Calculated properties

compound  symmetry  method  remark  result
PtInCl7  C222  r2SCAN+rVV10  -  net magnetic moment 0.00 μB per formula unit
ZrV2SSe5  P3m1  PBE+D3(BJ)  another spin order may be lower  total magnetic moment per formula unit 1.98 Bohr magnetons
K2Au2TiTe4  C222  r2SCAN+rVV10  -  magnetic moment per formula unit 0.00 μB
FeCo3  Pmm2  rev-vdW-DF2  another spin order may be lower  magnetic moment 7.01 μB per formula unit